formula  space group  theory  result
LaMgGa  P-62m  r2SCAN  La 5d partial density of states at the Fermi level per eV per La atom 0.25; La 4f partial density of states at the Fermi level per eV per La atom 0.022; Ga 4s partial density of states at the Fermi level per eV per Ga atom 0.003; Ga 4p partial density of states at the Fermi level per eV per Ga atom 0.11
Ca2Pd4AuSb3  P-4m2  r2SCAN  Ca 3d partial density of states at the Fermi level per eV per Ca atom 0.35; Pd 4d partial density of states at the Fermi level per eV per Pd atom 0.35; Au 5d partial density of states at the Fermi level per eV per Au atom 0.13; Sb 5s partial density of states at the Fermi level per eV per Sb atom 0.045; Sb 5p partial density of states at the Fermi level per eV per Sb atom 0.67
SrAgZn  P-6m2  r2SCAN  Sr 4d partial density of states at the Fermi level per eV per Sr atom 0.74; Ag 4d partial density of states at the Fermi level per eV per Ag atom 0.034; Zn 3d partial density of states at the Fermi level per eV per Zn atom 0.004
TiAg3Zn4  P4/mmm  r2SCAN  Ti 3d partial density of states at the Fermi level per eV per Ti atom 0.94; Ag 4d partial density of states at the Fermi level per eV per Ag atom 0.035; Zn 3d partial density of states at the Fermi level per eV per Zn atom 0.008
La2PtCu  Amm2  r2SCAN  La 5d partial density of states at the Fermi level per eV per La atom 1.27; La 4f partial density of states at the Fermi level per eV per La atom 0.12; Pt 5d partial density of states at the Fermi level per eV per Pt atom 0.14; Cu 3d partial density of states at the Fermi level per eV per Cu atom 0.088
Y3MgCo  P-1  r2SCAN  Y 4d partial density of states at the Fermi level per eV per Y atom 0.99; Co 3d partial density of states at the Fermi level per eV per Co atom 0.49
Ti2CuZn  P4/mmm  r2SCAN  Ti 3d partial density of states at the Fermi level per eV per Ti atom 0.99; Cu 3d partial density of states at the Fermi level per eV per Cu atom 0.15; Zn 3d partial density of states at the Fermi level per eV per Zn atom 0.018
Ti3Cu4Ga4  Immm  r2SCAN  Ti 3d partial density of states at the Fermi level per eV per Ti atom 1.08; Cu 3d partial density of states at the Fermi level per eV per Cu atom 0.12; Ga 4s partial density of states at the Fermi level per eV per Ga atom 0.016; Ga 4p partial density of states at the Fermi level per eV per Ga atom 0.19
PuNi3-type GdFe3  -  r2SCAN  Gd 5d partial density of states at the Fermi level per eV per Gd atom 0.32; Gd 4f partial density of states at the Fermi level per eV per Gd atom 0.010; Fe 3d partial density of states at the Fermi level per eV per Fe atom 0.58
Sc2Ga2Al  Fdd2  r2SCAN  Sc 3d partial density of states at the Fermi level per eV per Sc atom 1.13; Ga 4s partial density of states at the Fermi level per eV per Ga atom 0.038; Ga 4p partial density of states at the Fermi level per eV per Ga atom 0.31; Al 3p partial density of states at the Fermi level per eV per Al atom 0.19
HfTi2Ru  Immm  r2SCAN  Hf 5d partial density of states at the Fermi level per eV per Hf atom 0.71; Ti 3d partial density of states at the Fermi level per eV per Ti atom 1.28; Ru 4d partial density of states at the Fermi level per eV per Ru atom 0.19
TaPd12Cu6  R-3  r2SCAN  Ta 5d partial density of states at the Fermi level per eV per Ta atom 0.45; Pd 4d partial density of states at the Fermi level per eV per Pd atom 0.30; Cu 3d partial density of states at the Fermi level per eV per Cu atom 0.13